DFT results

[r2SCAN+U+rVV10] monoclinic cupric oxide (No. 15), (111) surface plane: surface energy = 1.26 J/m²